DFT results

At the Slack's formula on r²SCAN's elastic constants level, ScNaGe2O6 pyroxene shows a lattice thermal conductivity at room temperature from the Slack model of 5.12 W m⁻¹ K⁻¹.